Simulation summary

Within r2SCAN, tetragonal AuNi2Mo (P4/mmm) is found to have a CIELAB lightness L* of 83, a CIE a* of -1, a CIELAB b* of 1 and a C* value in CIELAB color space of 1.
Within r²SCAN+D3(BJ)-ATM, Rh2Sb (Fm-3m) is found to have a formation energy per atom of -0.38 eV atom⁻¹.
Within r2SCAN, rhombohedral IrFe8Hf3 (R3m) is found to have a magnetisation μ_0M of 1.25 T and a spin polarization at E_F of -33 %.
cubic CuPtNbMg (F-43m) was studied in r2SCAN, where its Bader partial charge averaged over Mg sites equals 1.60 e, its Bader partial charge averaged over Nb sites equals 1.21 e, its Bader partial charge averaged over Pt sites equals -2.17 e and its Bader partial charge averaged over Cu sites equals -0.64 e.
rhombohedral RhNi2CoSc4 (R-3m) was studied in r2SCAN, where its logarithmic volume derivative of the magnetic moment equals 2.99 and its inverse volume compressibility equals 111 GPa.
tetragonal GaZnAu2Ba (I-4m2) was studied in PBEsol, where its lowest zone-center optical phonon frequency (negative if imaginary) equals 53.76 cm^-1, its ab-plane electron-phonon resistivity at 300 K equals 25.63 micro-ohm cm, its e-ph resistivity at 300 K (I ∥ c) equals 66.92 micro-ohm cm, its electron-phonon coupling strength λ equals 0.573 and its average distance an electron travels between collisions at 300 K equals 5.092 nm.
orthorhombic RhAlCa2O5 (Cmc21) was studied in r2SCAN (remark: signs depend on the cell's orientation), where its electronic contribution to the electro-optic coefficient r33 equals -0.07 pm/V, its electronic contribution to the electro-optic coefficient r42 equals -0.76 pm/V, its electronic contribution to the electro-optic coefficient r13 equals 0.31 pm/V, its electronic contribution to the electro-optic coefficient r51 equals 0.42 pm/V and its electronic contribution to the electro-optic coefficient r23 equals -0.66 pm/V.
Within r2SCAN, Cd3SSe2 (P3m1) (+1.2% uniaxial strain along [0001]) is found to have a computed lowest direct bandgap of 1.076 eV.